DFT results

We ran LAK on Al₂Co₃O₁₂Si₃ garnet and found that its unit cell volume is 1523 Å³ and its number of atoms in the cell is 160.
We ran r²SCAN+rVV10 on ZnBeBr4 [I222] and found that its unit cell volume is 338.3 Å³, its number of atoms in the cell is 12 and its volume per atom is 28.19 Å³.
When CsErS2 [R-3m] is calculated with Hartree-Fock, the unit cell volume (hexagonal axes, 12 atoms) is 383.2 Å³ and the volume per atom is 31.94 Å³.
When KMgInAs2 [C2/m] is calculated with r²SCAN+rVV10, the unit cell volume (20 atoms) is 585.6 Å³.
We ran PET-OMat-S (machine-learned potential) on AlAu [P6₃/mmc] and found that its unit cell volume is 75.60 Å³ and its number of formula units Z is 2.
When I₆Mg₂Ni [P-31m] is calculated with r²SCAN+U+rVV10, the unit cell volume (9 atoms) is 296.6 Å³.
We ran r2SCAN meta-GGA on CaGdFeH6 [F-43m] and found that its unit cell volume (Z = 4) is 338.8 Å³.
We ran GGA-PBEsol on LiB (lithium monoboride) [P6₃/mmc] and found that its unit cell volume is 42.75 Å³, its number of atoms in the cell is 4 and its volume per atom is 10.69 Å³.
When ordered PdGe₀.₂₅Si₀.₇₅ [Pm] is calculated with GGA-PBE, the unit cell volume (8 atoms) is 123.4 Å³.
When chalcopyrite silver aluminum disulfide is calculated with GGA-PBEsol, the unit cell volume (Z = 4) is 330.8 Å³.
We ran r2SCAN meta-GGA on B₈C₃₁Cu₈N₃₂Rh [P1] and found that its unit cell volume (Z = 1) is 1247 Å³.
When Ag₂Au₇ [P-31m] is calculated with EAM (force field), the unit cell volume is 151.8 Å³ and the number of atoms in the cell is 9.
When Fe₄Ni₁₅Sn [P4/mmm] is calculated with r2SCAN meta-GGA, the unit cell volume is 224.2 Å³ and the number of formula units Z is 1.
When ordered Ta₀.₅Nb₀.₅Mo [P2/m] is calculated with GGA-PBEsol, the unit cell volume (4 atoms) is 65.30 Å³ and the volume per atom is 16.33 Å³.
When CrMn2Ni [Fm-3m] is calculated with GGA-PBEsol (remark: doubtful), the unit cell volume is 179.9 Å³ and the number of atoms in the cell is 16.
When N₅Nb₄Ta [P-6m2] is calculated with WC, the unit cell volume is 107.4 Å³ and the number of formula units Z is 1.